Computed values

Holes in Bi2Ti2O7 in C2/m was studied in HSE06+SOC, where its Seebeck coefficient at 900 K (doping 1e+18 per cm³) equals 735 μV/K, its Seebeck coefficient at 900 K (doping 1e+19 per cm³) equals 536 μV/K, its Seebeck coefficient at 900 K (doping 1e+20 per cm³) equals 339 μV/K and its Seebeck coefficient at 900 K (doping 1e+21 per cm³) equals 151 μV/K.
Ru(0001)/CoSi2(111) was studied in r2SCAN+rVV10 (remark: this method failed its lab check), where its work of separation equals 4.59 J/m², its work of adhesion (at most twice the metal's surface energy) equals 4.59 J/m² and its contact angle equals 65 degrees.